Cr2 Ga1 V1 (Ama2) was studied in r²SCAN + spin-orbit coupling, where its vanadium orbital moment m_orb for S ∥ c equals -0.021 μB. Ba1 F6 Pd1 (R3̄m) was studied in DFT (r2SCAN), where its principal EFG component V_zz at the Ba site equals 0.65 ×10²¹ V/m², its asymmetry parameter of the electric field gradient at Ba equals 0.00, its size of the Ba NMR quadrupolar coupling C_Q equals 3.70 MHz, its Ba NQR frequency ν_NQR (highest line) equals 1.85 MHz, its principal EFG component V_zz at the F site equals 21.6 ×10²¹ V/m² and its asymmetry parameter of the electric field gradient at F equals 0.18. Within DFT (r2SCAN), Mg1 Mo6 S8 (R3̄) is found to have a dip position in the reflection spectrum of 490 nm and a reflectance R(λ_dip) of 37 %. Within HSE06 + spin-orbit coupling, holes in SrGe(PO4)2 (C2/c) is found to have a S (900 K, doping 1e+18 cm⁻³) of 773 μV/K, a S (900 K, doping 1e+19 cm⁻³) of 575 μV/K, a S (900 K, doping 1e+20 cm⁻³) of 378 μV/K and a S (900 K, doping 1e+21 cm⁻³) of 186 μV/K. Li4 Se8 Tb3 Tm1 (R3̄m) was studied in hybrid DFT (HSE06) (remark: 4f levels left out), where its computed energy gap equals 2.32 eV. F2 Ga1 O6 Sc1 Se2 (Pm) (with the lattice vectors of LuScSe₂O₆F₂) was studied in DSH, where its computed energy gap equals 5.41 eV. Pm-3m YPd3(100) on Fm-3m NiO(100) was studied in r²SCAN+rVV10 (remark: this method failed a lab check: work of separation), where its interface separation energy equals 2.26 J/m². Within r²SCAN with HSE06 band edges, a missing nitrogen atom in β-Ge₃N₄ (Wyckoff position 6h (0.33, 0.3, 0.25)) is found to have a 0–0 transition energy for hole capture starting from charge state 0 of 2.33 eV, a relaxation energy for hole capture in charge state 0 of 1.17 eV, an avg. phonon energy (h⁺ capture at q = 0) of 39 meV, a classical activation barrier to radiationless hole capture at a centre of charge 0 of 0.29 eV, an emission maximum assuming radiative hole capture by a center of charge 0 of 1.16 eV and a FWHM at 300 K of the luminescence from hole capture by a centre of charge 0 of 0.63 eV. Within r²SCAN with HSE06 band edges, an oxygen interstitial in high-pressure clinoenstatite (MgSiO₃) (C2/c) (optimal growth conditions for forming the defect) is found to have a formation energy at the VBM for charge state +1 of 3.06 eV, a formation energy at the VBM for charge state 0 of 3.94 eV, a formation energy at the VBM for charge state -1 of 6.82 eV and a formation energy at the VBM for charge state -2 of 9.82 eV. Ag1 Al3 Zn3 (P6₃/m) was studied in DFT (r2SCAN), where its bare Drude plasma energy equals 7.43 eV, its lowest unscreened intraband plasma energy over electric-field directions equals 6.82 eV, its ħω of the lowest plasmon equals 13.04 eV, its localized surface plasmon resonance quality factor −ε_1/ε_2 at 633 nm equals 1.9, its absorptance averaged over the solar spectrum in the opaque limit equals 12 % and its T_lum (film thickness 10 nm) equals 11 %. Within r²SCAN+rVV10, Ba3 Ge1 O1 (Pnma) is found to have an energy above the hull (EAH) of 0.0 meV atom⁻¹, an E_coh per atom of 4.28 eV per atom and a ρ_calc of 5.45 g/cm³. Within r²SCAN+rVV10, As1 Cs2 In1 (Amm2) is found to have a principal EFG component V_zz at the In site of 30.1 ×10²¹ V/m², an asymmetry parameter of the electric field gradient at In of 0.31, a size of the In NMR quadrupolar coupling C_Q of 562 MHz, an In NQR frequency ν_NQR (highest line) of 92.9 MHz, a principal EFG component V_zz at the As site of -3.46 ×10²¹ V/m² and an asymmetry parameter of the electric field gradient at As of 0.51. B1 Cl4 Cs1 (P4₂/nmc) was studied in r²SCAN+rVV10, where its CBM effective mass equals 0.76 m₀. Within an optimally tuned hybrid (PBE-based), Li3ScO3 (R-3) is found to have a computed difference between the minimum direct gap and the fundamental gap with the optimally tuned hybrid functional of 0.26 eV, a tuned percentage of short-range HF exchange of 30.3 % and a Wannier function spread (tuning orbital) of 0.99 Å². Within DFT (r2SCAN), Ru1 Sc2 Zn4 (P4/nmm) is found to have an atomic volume of 16.0 Å³ per atom. Within DFT (r2SCAN), BaAgSeF (P4/nmm) is found to have a computed energy gap of 1.74 eV. V2 W3 (P1̄) was studied in DFT (r2SCAN), where its (ρλ)_max (worst transport axis) equals 11.5 ×10⁻¹⁶ Ω m². Within r²SCAN+rVV10, C₅H₄AgN₅O₄ (P2₁/c) is found to have a number of 2p electrons per nitrogen atom in filled states of 3.0, a mean energy of the filled nitrogen 2p states measured from the valence band edge of -5.83 eV, a number of 1s electrons per hydrogen atom in filled states of 0.6 and a mean energy of the filled hydrogen 1s states measured from the valence band edge of -7.27 eV. Co4 Ge7 Sc4 (I4/mmm) was studied in DFT (r2SCAN), where its principal EFG component V_zz at the Co site equals 1.97 ×10²¹ V/m², its asymmetry parameter of the electric field gradient at Co equals 0.60, its size of the Co NMR quadrupolar coupling C_Q equals 20.0 MHz and its Co NQR frequency ν_NQR (highest line) equals 4.12 MHz. CaLa3Ga2 (Pmc21) was studied in DFT (r2SCAN), where its number of 5d electrons per lanthanum atom in filled states equals 2.3, its occupied La 5d band center relative to the Fermi level equals -1.48 eV, its number of 4f electrons per lanthanum atom in filled states equals 0.1, its occupied La 4f band center relative to the Fermi level equals -0.92 eV, its number of 4s electrons per gallium atom in filled states equals 1.2 and its occupied Ga 4s band center relative to the Fermi level equals -5.83 eV. Within r²SCAN+SOC, niobium incorporated on the scandium sublattice (next to 8 Sc and 4 Zr) in Mg1 Sc4 Zr1 (P4/mmm) (1 of 16 replaced) is found to have a substitutional energy of 0.28 eV. Within DFT (PBEsol), Bi1 Ca1 Pd1 (F4̄3m) is found to have an E_f of -0.71 eV per atom. Within DFT (r2SCAN), LaPt4Zn6 (P-6m2) is found to have a reflectance at a wavelength of 450 nm of 56 %, a reflectance at a wavelength of 550 nm of 67 %, a reflectance at a wavelength of 633 nm of 70 % and a reflectance at a wavelength of 650 nm of 70 %. Within DFT (r2SCAN), Ca1 Ir1 N1 (P4₂/mmc) is found to have a σ_abs/V for a small spherical nanoparticle in water at λ = 400–700 nm of 24 μm²/μm³ and a σ_abs/V for a small spherical nanoparticle in water at λ = 700–1350 nm of 5.8 μm²/μm³. Ga1 In4 Sn2 (R3̄m) was studied in DFT (r2SCAN), where its C11 equals 54.6 GPa, its C12 equals 38.9 GPa, its C13 equals 35.9 GPa, its C33 equals 61.9 GPa, its C44 equals 16.6 GPa and its C14 equals -7.6 GPa. Au3 Bi1 Sb3 Y3 (R3c) (temperature: 300, bands: hse06, carriers: holes, doping: 19) was studied in strained cells' stresses (r²SCAN+rVV10), where its longitudinal elastic constant supplied to AMSET equals 146 GPa. Within r²SCAN+rVV10, LiGaBr4 (P21/c) is found to have a number of 4s electrons per gallium atom in filled states of 1.0, a mean energy of the filled gallium 4s states measured from the valence band edge of -6.89 eV, a number of 4p electrons per gallium atom in filled states of 1.6, a number of 4p electrons per bromine atom in filled states of 5.4 and a mean energy of the filled bromine 4p states measured from the valence band edge of -1.38 eV. Within r²SCAN+rVV10, C11H16Cl4 (P21) is found to have a mean Bader atomic volume of carbon of 8.4 Å^3, a mean Bader atomic volume of hydrogen of 6.6 Å^3 and a mean Bader atomic volume of chlorine of 29.1 Å^3. Within DFT (r2SCAN), the (110) marcasite-type RuTe₂ surface (Pnnm) (outermost layer Te, subsurface Te and 2 Ru, from the bulk band edges) is found to have a surface electron affinity (EA) of 4.43 eV. Within r²SCAN+rVV10, As1 Sn5 Te4 (I4) is found to have an atomic volume of 29.9 Å³ per atom. Within r²SCAN with HSE06 band edges, a vanadium antisite on the magnesium site in brannerite-type MgV₂O₆ (optimal growth conditions for forming the defect) is found to have a formation energy at the VBM for charge state +2 of -4.04 eV, a formation energy at the VBM for charge state +1 of -2.01 eV and a formation energy at the VBM for charge state 0 of 0.99 eV. Mg2GeTe4 (Pnma) was studied in r²SCAN+rVV10, where its nearest-neighbour Ge–Te distance equals 2.57 Å and its nearest-neighbour Mg–Te distance equals 2.88 Å.